formula  symmetry  functional  volume by the RPA [Å³ per atom]
MgZn2Te3  Cc  the RPA on the volume (on r2SCAN's orbitals)  30.15